| compound | symmetry | method | result |
|---|---|---|---|
| monoclinic Cd4SSeTe2 | Pm | PET-OMAD-S (machine-learned potential) | volume of the conventional unit cell 240.9 Å³; number of formula units Z 1 |
| IrPt3Rh4 | R-3m | optB88-vdW | volume of the conventional unit cell (hexagonal axes) 355.6 Å³; number of formula units Z 3 |
| hexagonal Y-Ni-Pd-Al compound Y3Ni2PdAl3 | P-62m | r2SCAN meta-GGA | volume of the conventional unit cell 168.6 Å³; number of atoms in the cell 9 |
| monoclinic iron(III) niobate | P2/c | r2SCAN+U | volume of the conventional unit cell 131.3 Å³; number of atoms in the cell 12 |
| MgZn3Se4 | Cm | DFT (PBEsol) | volume of the conventional unit cell (16 atoms) 372.5 Å³ |
| trigonal AsB2Sb | P3m1 | PET-OMAD-S (machine-learned potential) | volume of the conventional unit cell 62.80 Å³; number of atoms in the cell 4; volume per atom 15.70 Å³ |
| orthorhombic vanadium niobium tantalum oxide VNb2TaO8 | Cmmm | DFT (PBE) | volume of the conventional unit cell (Z = 2) 279.4 Å³ |
| Mg2Sb2O7 | C2/m | DFT (PBEsol) | volume of the conventional unit cell 302.2 Å³; number of atoms in the cell 22 |
| rhombohedral aluminum monoselenide | R3m | r2SCAN meta-GGA | volume of the conventional unit cell (hexagonal axes) 312.7 Å³; number of formula units Z 6 |
| monoclinic Br2CoF2K2 | C2/m | r2SCAN+rVV10 | volume of the conventional unit cell 305.7 Å³; number of formula units Z 2; volume per atom 21.83 Å³ |
| hexagonal Co-Ag compound CoAg | P-6m2 | PET-OMat-S (machine-learned potential) | volume of the conventional unit cell 29.10 Å³; number of atoms in the cell 2; volume per atom 14.55 Å³ |
| rhombohedral scandium gallium bismuth oxide ScGaBi2O6 | R3 | WC | volume of the conventional unit cell (hexagonal axes, 30 atoms) 385.5 Å³ |
| W2BeB | Amm2 | r2SCAN meta-GGA | volume of the conventional unit cell 86.32 Å³; number of formula units Z 2 |
| cubic barium strontium osmium hydride BaSrOsH6 | F-43m | DFT-LDA | volume of the conventional unit cell 456.0 Å³; number of formula units Z 4 |
| M-yttrium tantalate | - | r2SCAN meta-GGA | volume of the conventional unit cell 294.2 Å³; number of atoms in the cell 24 |
| cubic Y-Zr-Sn compound YZrSn4 | F-43m | PET-MAD-S 1.6 (machine-learned potential) | volume of the conventional unit cell 599.1 Å³; number of formula units Z 4 |